With r2SCAN, we obtain for RbCr5S8 (C2/m) a TN of 134 K, a magnetic transition temperature (MFA) of 257 K and a ΘCW of 61 K.

With r2SCAN, we obtain for C₃Nb₄Sc₂Sn₃ (C2/c) a mean atomic volume of 16.3 A^3/atom.

With r2SCAN, we obtain for GePt₃Sr₃ (C2/m) a N(EF) of 0.38 per eV per atom.

With DD-RSH-CAM with spin-orbit coupling, we obtain for Al₂InN₃ (Cmc2₁) a computed smallest vertical gap relative to the band gap Eg, both from DD-RSH-CAM of 0.00 eV.

With HSE06, we obtain for Mg3O(OH)4 (P-3m1) a computed Eg^dir of 5.84 eV.

With HSE06, we obtain for Cu2MnSiS4 (Pmn21) a computed Eg^dir of 2.90 eV.

Calculations on the (101̄1) face of CaCu5-type Co₅Y (YCo₂-terminated, with Co beneath) with r2SCAN yield an E_vac − EF of 3.36 eV.

Calculations on S₂Sb₂Se (R3̄m) with r2SCAN+D3(BJ) (remark: doubtful) yield a harmonic mean of the directional hole effective masses of 0.846 m0.

With r2SCAN, we obtain for Ni₂Pt₃Y (P6/mmm) a L* value of 83, a CIE a* of 1, a b* of 2 and a CIE 1976 a,b chroma of 2.

Calculations on the (100) face of Cu₂S₂SeSi (Imm2) (Cu2S2SeSi-terminated, with Cu2S2SeSi beneath) with r2SCAN yield a surface energy per unit area of 0.36 J m-2.

Calculations on MgSc₄ (I4/mmm) with r2SCAN yield a logarithmic volume derivative of the magnetic moment of 0.01 and a bulk modulus of elasticity of 53.1 GPa.

With r2SCAN shifted to the HSE06 gap with spin–orbit coupling, we obtain for Cs2KNpO5 (Immm) an index of refraction along a at a wavelength of 589 nm of 1.93, a refractive index n along [010] at λ = 589 nm of 1.90 and a refractive index nc at 589 nm of 1.93.

Calculations on barium hexaselenodiphosphate(IV) (Ba₂P₂Se₆) (R3̄) with r2SCAN+rVV10 shifted to the HSE06 gap yield a n(E ⊥ c) at 589 nm of 2.87 and a refractive index nc at 589 nm of 2.48.

With r2SCAN, we obtain for BeO₂Zn (I4̄2d) (evaluated at temperature T = 300 K) an a-axis lattice thermal conductivity of 28 W/(m·K), a κ_lat (b axis) of 28 W/(m·K) and a c-axis lattice thermal conductivity of 24 W/(m·K).

Calculations on the (321) face of Au₃Bi₄La₃ (I4̄3d) with r2SCAN (remark: may be polar) yield a surface energy per unit area of 0.87 J m-2.

Calculations on CoGa2Al (Cmcm) with r2SCAN yield a Co 3d projected DOS at the Fermi level (states/eV per Co atom) of 0.42, a Ga 4s projected DOS at the Fermi level (states/eV per Ga atom) of 0.035, a Ga 4p projected DOS at the Fermi level (states/eV per Ga atom) of 0.15 and an Al 3p projected DOS at the Fermi level (states/eV per Al atom) of 0.088.